Calculated properties

Task: estimate the a learned potential, quasi-harmonic to first order, at constant pressure, on a structure that the potential relaxed and DFT didn't result for Ho₂AlSi₂ [#127].
Answer: constant-pressure heat capacity at 300 K from a machine-learning potential 115.5 J/(mol K)

Task: estimate the a learned potential, quasi-harmonic to first order, at constant pressure, on a structure that the potential relaxed and DFT didn't result for CaPrPdZn₃ [#8].
Answer: constant-pressure heat capacity at 300 K from a machine-learning potential 148.8 J/(mol K)